Computed values

## AsF5 (space group P63/mmc, hexagonal), species: F2
r2SCAN+D4 results
mean energy to give off all its F2: 5.36 eV per molecule
mass that it can give off as F2: 55.9 %